Crystal & Symmetry & Functional & Calculated band gap [eV] \\
\hline
VW3Cr2 & P4/mmm & r2SCAN & 0.00 \\